Crystal	Space group	Case	Method	Remark	Result
BaSiO3	P212121	+2.4% biaxial strain in the (001) plane, other dimensions held	PET-OMAD-S (machine-learned potential)	-	elastic strain energy 8.109 meV/atom; average of the two in-plane principal stresses (tension taken as positive) 3.131 GPa
N	P-1, #2	+1.5% uniaxial strain parallel to [010]	rev-vdW-DF2	-	elastic strain energy -0.095 meV/atom; axial stress under uniaxial loading (tensile positive) 0.051 GPa
Mg6Si2NF	Fm-3m, #225	+1.6% (111) biaxial strain, out-of-plane dimension fixed	PET-MAD-S 1.6 (machine-learned potential)	-	elastic strain energy 4.419 meV/atom; average of the two in-plane principal stresses (tension taken as positive) 2.773 GPa
AgPbBr3	Pm, #6	+2.4% (001) biaxial strain	MACE-MPA-0 (machine-learned potential)	-	elastic strain energy 2.904 meV/atom; average of the two in-plane principal stresses (tension taken as positive) 0.507 GPa
Ga2AlSb3	I-4m2, #119	+1.2% uniaxial strain parallel to [100]	PET-OMat-S (machine-learned potential)	-	elastic strain energy 1.000 meV/atom; axial stress under uniaxial loading (tensile positive) 0.881 GPa
YCoAl2	Cmcm, #63	+1% uniaxial strain parallel to [100]	PET-OMat-S (machine-learned potential)	-	elastic strain energy 0.424 meV/atom; axial stress under uniaxial loading (tensile positive) 0.768 GPa
Mn3Pt4Ni4	Immm, #71	-2.25% (001) biaxial strain, out-of-plane dimension fixed	SevenNet-l3i5 (machine-learned potential)	not the ground state; doubtful: it relaxed to a cell whose proportions differ from the given one's by over 8%	elastic strain energy 16.68 meV/atom; average of the two in-plane principal stresses (tension taken as positive) -9.092 GPa
Pd2Cl5F3	Cm	-3.6% biaxial strain in the (001) plane, other dimensions held	WC	-	elastic strain energy 17.05 meV/atom; average of the two in-plane principal stresses (tension taken as positive) -4.532 GPa
CaTe	P6_3/mmc, #194	+1.5% uniaxial strain parallel to [1-100]	vdW-DF3-opt1	-	elastic strain energy 1.178 meV/atom; axial stress under uniaxial loading (tensile positive) 0.803 GPa
Ca2PF	Pmmn, #59	+1% (001) biaxial strain	r2SCAN meta-GGA	-	elastic strain energy 1.460 meV/atom; average of the two in-plane principal stresses (tension taken as positive) 1.087 GPa
Co2SbAsS2	P2_1, #4	+1% uniaxial strain parallel to [001]	DFT-LDA	-	elastic strain energy 1.447 meV/atom; axial stress under uniaxial loading (tensile positive) 3.118 GPa
alpha-cristobalite GeO2	P41212	+1% uniaxial strain along [100]	DFT (PBEsol)	-	elastic strain energy 0.133 meV/atom; axial stress under uniaxial loading (tensile positive) 0.399 GPa